Calculations on BiPd in #12 with DFT-r2SCAN yield a volume of the unit cell (16 atoms) of 358.1 Å³ and a volume per atom of 22.38 Å³.
Calculations on GaZn5Ni4 in #12 with DFT-r2SCAN yield a unit cell volume of 260.4 Å³ and a number of formula units Z of 2.
With DFT-r2SCAN, we obtain for TiNb2B2 in P4/mbm a conventional cell volume of 122.8 Å³ and a number of atoms in the cell of 10.
With DFT-r2SCAN, we obtain for Zr2InCBi in R3m a unit cell volume (hexagonal axes) of 312.0 Å³ and a number of formula units Z of 3.
With DFT (LDA), we obtain for YKSeS in #12 a cell volume V of 415.4 Å³ and a number of atoms in the cell of 16.
Calculations on NiCo2W in #40 with DFT-r2SCAN yield a unit cell volume (16 atoms) of 184.6 Å³.
Calculations on NiMgO2 in #123 with DFT-PBEsol (remark: doubtful) yield a unit cell volume of 35.49 Å³ and a number of formula units Z of 1.
With r²SCAN+U, we obtain for CoCuO3 in #148 a unit-cell volume (hexagonal axes) of 269.4 Å³ and a number of formula units Z of 6.
With DFT-r2SCAN, we obtain for VTaO4 in I41md a cell volume V (24 atoms) of 264.9 Å³.
With SevenNet-l3i5 (machine-learned potential), we obtain for Al2YScO6 in #164 a conventional cell volume of 113.1 Å³ and a number of formula units Z of 1.
With HISS, we obtain for CoGe2 (cobalt digermanide) in #64 a cell volume V of 325.2 Å³ and a number of atoms in the cell of 24.
With DFT-PBE, we obtain for NiRuAl2 in P4/mmm a cell volume of 51.29 Å³ and a number of formula units Z of 1.
Calculations on CaRh2S6 in P-31m with DFT-HSE06 yield a cell volume V (Z = 1) of 169.6 Å³.
With r²SCAN+rVV10, we obtain for HS2O3Cl3 in #1 a conventional cell volume of 172.3 Å³, a number of formula units Z of 1 and a volume per atom of 19.15 Å³.
With DFT-PBE, we obtain for GaCu4Ir in #65 a volume of the conventional unit cell of 154.6 Å³ and a number of atoms in the cell of 12.
With optB88-vdW, we obtain for AlOs6Si in #123 a volume of the unit cell (Z = 1) of 114.7 Å³ and a volume per atom of 14.34 Å³.